PBE+D3(BJ) predicts that a freestanding sheet of monoclinic indium(II) selenide (2 layers) has a cleavage energy of 0.51 J/m².